When CoTi4(PO4)6 in R-3 (at 600 K) is calculated with r2SCAN+U, the phonon frequency below which 50% of the heat is carried is 69 1/cm and the phonon frequency below which 90% of the heat is carried is 364 1/cm.

When CoMn4O8 in #12 (temperature: 300 K) is calculated with r2SCAN+U, the phonon frequency below which 50% of the heat is carried is 89 1/cm and the phonon frequency below which 90% of the heat is carried is 287 1/cm.

When ThTe2I2 in #12 (temperature: 600 K) is calculated with r2SCAN+rVV10, the phonon frequency below which 50% of the heat is carried is 19 1/cm and the phonon frequency below which 90% of the heat is carried is 53 1/cm.

When KBO2 in #167 (temperature: 300 K) is calculated with r2SCAN, the phonon frequency below which 50% of the heat is carried is 55 1/cm and the phonon frequency below which 90% of the heat is carried is 144 1/cm.